r2SCAN meta-GGA gives orthorhombic Nb2Ni3Sb3 (space group No. 44) a cell volume of 307.4 Å³ and a number of atoms in the cell of 16.

rigid-ion Morse (force field) predicts that rhombohedral Ni2TiSnO6 (space group No. 146) has a unit cell volume (hexagonal axes) of 324.4 Å³, a number of formula units Z of 3 and a volume per atom of 10.81 Å³.

r2SCAN meta-GGA predicts that Fe32AsSe8S23 (space group Cmm2) has a volume of the conventional unit cell of 2586 Å³ and a number of atoms in the cell of 128.

PET-OMat-S (machine-learned potential) predicts that cubic hafnium dodecaboride (space group No. 225) has a conventional cell volume of 401.5 Å³ and a number of formula units Z of 4.

r2SCAN meta-GGA gives tetragonal KLaHf2O6 (space group No. 123) a conventional cell volume (10 atoms) of 137.0 Å³.

r2SCAN meta-GGA predicts that monoclinic Ni2Cu4SnSb7 (space group No. 6) has a volume of the unit cell (14 atoms) of 284.0 Å³.

DFT (PBEsol) predicts that cubic Rb3PTe4 (space group No. 217) has a conventional cell volume (16 atoms) of 642.1 Å³ and a volume per atom of 40.13 Å³.

r2SCAN meta-GGA gives GdPtAl4Ge2 (space group R-3m) a volume of the conventional unit cell (hexagonal axes) of 470.3 Å³ and a number of formula units Z of 3.

r²SCANh predicts that triclinic Ca16GaGe15O48 (space group No. 2) has a unit-cell volume (80 atoms) of 824.8 Å³.

r2SCAN meta-GGA gives cubic Sr2MnGeO6 (space group No. 225) a unit-cell volume of 440.4 Å³ and a number of atoms in the cell of 40.

r2SCAN meta-GGA predicts that NaGaH4 (space group P3121) has a conventional cell volume (Z = 3) of 231.5 Å³.

WC predicts that hexagonal TaNbC2 (space group No. 174) has a volume of the conventional unit cell of 143.5 Å³, a number of formula units Z of 3 and a volume per atom of 11.96 Å³.

DFT (PBEsol) gives NiPd3InBi (space group P3m1) a unit cell volume (Z = 1) of 99.24 Å³.

r²SCAN+D4 predicts that WO2I2 (space group Imm2) has a conventional cell volume (10 atoms) of 248.0 Å³.

HSE06 hybrid DFT gives tetragonal Ba2Mg (space group No. 139) a volume of the conventional unit cell (Z = 2) of 305.7 Å³.

r2SCAN meta-GGA predicts that tetragonal Fe2Au (space group No. 139) has a unit cell volume of 250.2 Å³, a number of atoms in the cell of 18 and a volume per atom of 13.90 Å³.